{"compound": "C5H4CuN3O", "space_group": "Pnma", "method": "r2SCAN+rVV10", "electron mass (along c) [m_e]": 3.0, "electron mass (along a) [m_e]": 7.1, "electron mass (along b) [m_e]": 23}
{"compound": "Fm-3m Ag(110) on P-3m1 SrZn2P2(0001), fit 3", "method": "r2SCAN+rVV10", "remark": "this method failed a lab check: work of separation", "work of separation [J/m²]": 1.24}
{"compound": "C6N2Se2S2Cl2", "space_group": "#14", "method": "r2SCAN+rVV10", "electron effective mass [m_e]": 1.00}
{"compound": "C11H12N2O3S", "space_group": "#2", "method": "r2SCAN+rVV10 shifted to the HSE06 gap", "refractive index at long wavelengths": 1.79, "electronic permittivity": 3.20, "refractive index at 589 nm": 1.84, "birefringence at long wavelengths": 0.358, "birefringence at 589 nm": 0.407, "Abbe number": 21}
{"compound": "olivine LiFePO4", "method": "r2SCAN+U", "isochoric specific heat at 298 K [J/(g K)]": 0.757}
{"compound": "Ca2Ag5Zn4", "space_group": "#71", "method": "r²SCAN", "states at the Fermi level [per eV per atom]": 0.32}
{"compound": "Sr2YScS4", "space_group": "P2/m", "method": "r²SCAN", "daylight through a 10 nm film [%]": 87, "width of hyperbolic range [eV]": 0.00, "mean interband ε2 from 800 to 2500 nm": 4.1}
{"compound": "HfTaNbIr", "space_group": "#216", "method": "optB88-vdW", "density of states within about 0.2 eV of the Fermi level [states/eV per atom]": 0.851, "mean Fermi velocity [10⁵ m/s]": 3.370}
{"compound": "TaFeAs", "space_group": "#62", "method": "r²SCAN", "shear modulus [GPa]": 83}
{"compound": "Na2NiO2", "space_group": "#71", "system": "(100) plane strained biaxially by -1%", "method": "PBEsol", "hole mass (harmonic mean over directions) [m_e]": 3.473, "energy relative to the unstrained cell [meV/atom]": 1.487, "mean in-plane stress, positive in tension [GPa]": -1.750}
{"compound": "Ca2Pd6As3", "space_group": "#189", "method": "r²SCAN", "resistivity times mean free path along worst axis [×10⁻¹⁶ Ω m²]": 39.0}
{"compound": "KPtBi", "space_group": "#11", "method": "r²SCAN", "bulk modulus [GPa]": 26}